Computed values

We ran r²SCAN+rVV10 on Sc11Ni4Cu9 (No. 65) and found that its unit cell volume is 771.4 Å³ and its number of formula units Z is 2.

We ran r2SCAN meta-GGA on Cs2Cu3CdSe4 (No. 115) and found that its cell volume V (Z = 1) is 257.6 Å³.

We ran r2SCAN meta-GGA on trihafnium tetranitride (No. 12) and found that its cell volume V is 183.8 Å³ and its number of atoms in the cell is 14.

When Li4AlCr3O8 (P-1) is calculated with r²SCAN+U, the unit cell volume (16 atoms) is 136.8 Å³.

We ran DFT (PBEsol) on TlAsP2Te6 (No. 4) and found that its cell volume is 586.9 Å³ and its number of atoms in the cell is 20.

We ran HSE06 hybrid DFT on InAlPSb (No. 25) and found that its cell volume V is 216.4 Å³ and its number of atoms in the cell is 8.

We ran MACE-MPA-0 (machine-learned potential) on AsMn2SbO6 (No. 160) and found that its unit-cell volume (hexagonal axes, 30 atoms) is 404.6 Å³.

We ran DFT (PBEsol) on GeSi3C3Sn (No. 156) and found that its volume of the conventional unit cell (Z = 1) is 111.4 Å³ and its volume per atom is 13.92 Å³.

We ran r²SCAN+rVV10 on Na2MgBr4 (Cmmm) and found that its volume of the unit cell is 386.8 Å³, its number of formula units Z is 2 and its volume per atom is 27.63 Å³.

When K6Li3Al3Sb2As4 (No. 15) is calculated with r²SCAN+rVV10, the volume of the conventional unit cell (Z = 4) is 1886 Å³.

When BaCd3Te4 (P3121) is calculated with r²SCAN+rVV10, the unit-cell volume is 894.5 Å³ and the number of formula units Z is 3.

We ran DFT (PBEsol) on MgRuZn (No. 38) and found that its unit cell volume (Z = 4) is 174.4 Å³.

When Pb3LaSe4 (No. 65) is calculated with DFT (PBEsol), the unit cell volume (16 atoms) is 460.4 Å³.

When LaMnBiO6 (No. 149) is calculated with B1WC (remark: not the ground state), the unit cell volume (9 atoms) is 121.8 Å³ and the volume per atom is 13.54 Å³.

We ran PET-OMat-S (machine-learned potential) on B2 TiRu (Pm-3m) and found that its unit cell volume (2 atoms) is 29.24 Å³.

When MoSi2-type OsAl2 is calculated with r²SCAN-L, the conventional cell volume is 83.04 Å³ and the number of formula units Z is 2.